Calculated properties

formula	space group	case	functional	result	observed
(10-10) cinnabar HgTe surface	-	thickness t = 5.5 Å	DFT-PBE	surface ionization energy 4.33 eV	HgTe (F-43m): surface ionisation energy 5.5 eV (photoelectric threshold)
D019 Ti3Ga	P63/mmc	-0.75% biaxial strain in the (0001) plane	DFT (r2SCAN)	lowest optical phonon at the zone centre (negative if imaginary) 145.7 cm⁻¹	-
NbWAl10	P312	-	DFT-PBE	energy of formation -0.19 eV per atom	-
YRe2	Fd-3m	-	DFT-PBEsol	logarithmic mean energy of the phonons that couple 12.5 meV; London penetration depth without defects 53 nm; coherence length without defects 46 nm; spread of the superconducting gap over the Fermi surface 49 %; product of λ and the phonons' mean square energy 186 meV²	-